DFT results

r2SCAN with HSE06 band edges predicts that a substitutional chlorine impurity at the oxygen site in ZrSiO4 (zirconium(IV) silicate) (#141) (Δμ at the growth limit of lowest defect ΔH_f) has a charge-state +1 formation energy (E_F at the VB maximum) of -1.11 eV, a charge-state 0 formation energy (E_F at the VB maximum) of 4.19 eV and a charge-state -1 formation energy (E_F at the VB maximum) of 8.89 eV. r2SCAN with HSE06 band edges predicts that a selenium-on-sulfur antisite defect in Cu2MgSSe3Si (#8) (Δμ at the growth limit of lowest defect ΔH_f) has a charge-state 0 formation energy (E_F at the VB maximum) of -0.04 eV and a charge-state -2 formation energy (E_F at the VB maximum) of 5.27 eV. r2SCAN+U gives BaCo3O6 (#12) a convex hull distance ΔE_hull of 0.0 meV/atom and a density ρ of 5.35 g/cc. r2SCAN gives the (100) perovskite barium hafnium sulfide surface (top layer 2 S, then Ba, from the bulk band edges) a surface ionization energy of 6.40 eV. r2SCAN+rVV10 and r2SCAN predicts that HoNaSe2 (#166) has a position of the strongest infrared absorption band of 148 cm^-1, an I_IR of the strongest band of 507 km/mol, a total integrated IR intensity of 877 km/mol and a highest polar LO phonon frequency of 227 cm^-1. r2SCAN gives Fe2Zn20Zr (#227) a number of electrons in occupied 4d states per Zr atom of 4.1, an occupied Zr 4d band centre relative to E_F of -1.74 eV, a number of electrons in occupied 3d states per Fe atom of 7.2, an occupied Fe 3d band centre relative to E_F of -1.98 eV, a number of electrons in occupied 3d states per Zn atom of 10 and an occupied Zn 3d band centre relative to E_F of -7.61 eV. r2SCAN+rVV10 gives FrGaSSe (#2) a volume per atom of 32.8 Å³/atom. PBEsol predicts that CuNbNi2 (#139) has a softest optical mode frequency at q = 0 (negative if unstable) of 165.8 cm^-1. r2SCAN + spin-orbit coupling predicts that electron transport in AlC3Nb4 (#194) (remark: The undoped crystal's own electrons and holes change the coefficient by 10 μV/K or more up to 10²⁰ per cm³ at 300 K, up to 10²¹ at 600 K and up to 10²¹ at 900 K, and the second set's often at heavier doping and lower temperature too. Those values hang on the overlap, and on giving electrons and holes the same relaxation time. r2SCAN can close a real gap. HSE06 gives these bands no gap) has a Seebeck coefficient at 600 K and a carrier concentration of 1e+18 cm⁻³ of -26 μV/K, a Seebeck coefficient at 600 K and a carrier concentration of 1e+19 cm⁻³ of -26 μV/K, a Seebeck coefficient at 600 K and a carrier concentration of 1e+20 cm⁻³ of -26 μV/K and a Seebeck coefficient at 600 K and a carrier concentration of 1e+21 cm⁻³ of -26 μV/K. r2SCAN+U shifted to the HSE06 gap gives Rb3BaNi2F9 (P-3m1) a direct absorption onset at α = 1 μm⁻¹ of 6.63 eV, a calculated absorption onset relative to the band gap of 0.20 eV, a direct absorption onset at α = 10 μm⁻¹ of 6.71 eV, an α_dir(589 nm) of 0.00 per μm and a maximum theoretical PV efficiency for a 0.5-micrometer-thick absorber (direct absorption only) of 0.0 %. r2SCAN predicts that Pb6S8Si (#216) has a volume per atom of 34.1 Å³/atom. r2SCAN+rVV10 predicts that Cl6NS2Sb (#71) has an electron DOS effective mass of 0.62 m₀, an effective density of states in the conduction band at 300 K of 1.2e+19 cm^-3, a CB1–CB2 separation of 0.35 eV, an effective mass of a hole (m*_h) of 1.6 m₀, a density of states effective mass of holes of 2.2 m₀ and an effective density of states in the valence band at 300 K of 8.4e+19 cm^-3. r2SCAN + spin-orbit coupling predicts that AgBr6CrNa2 (#146) has a m_orb(Ag) for M ∥ c of 0.002 μB, a m_orb(Cr) for M ∥ c of 0.008 μB, a μ_orb of Ag (spins ∥ a) of 0.002 μB and a μ_orb of Cr (spins ∥ a) of 0.010 μB. r2SCAN + spin-orbit coupling gives electron transport in B3Ge (#74) a max. power factor/τ (T = 300 K) of 11 ×10¹⁰ W/(m K² s), a max. power factor/τ (T = 600 K) of 22 ×10¹⁰ W/(m K² s) and a max. power factor/τ (T = 900 K) of 32 ×10¹⁰ W/(m K² s). r2SCAN gives CuSO4 (Pnma) a bulk-to-shear modulus ratio of 1.94, a v_l of 5.53 km/s, a transverse acoustic velocity of 3.05 km/s, a Debye-averaged speed of sound of 3.40 km/s, a θ_D of 451 K and a κ_L,min of 1.3 W m⁻¹ K⁻¹. r2SCAN+rVV10 shifted to the HSE06 gap gives C6H10BF4N3O2 (P21) a refractive index (589 nm, 26° from c) of 1.55, a n_b(589 nm) of 1.63 and a refractive index at 589 nm in a direction 28° from the a axis of 1.67.